Compound; Symmetry; Case; Functional; Unpaired electrons (charge +2); Unpaired electrons (charge -2); Unpaired electrons (charge -3); Unpaired electrons (charge -4)
Cu₂MgSiS₄; I4̄2m; vacancy on the silicon sublattice (V_Si); r2SCAN with HSE06 band edges; 0.00; 2; 1; 0.00